Computed values

Nb3ReSe8 (space group Cm), sheet, 1 layer / DFT (r2SCAN) / magnetization M: 0.2 μ_B/atom
NbMnNi2 (space group I4/mmm), spins 120° spiral / DFT (PBEsol) / magnetization M: 0.0 μ_B/atom
Na8Cu5O10 (space group Cm) / DFT (r2SCAN) / magnetization M: 0.0 μ_B/atom
AgTl3Rb3Cl8 (space group C2/m) / r2SCAN+rVV10 / magnetization M: 0.0 μ_B/atom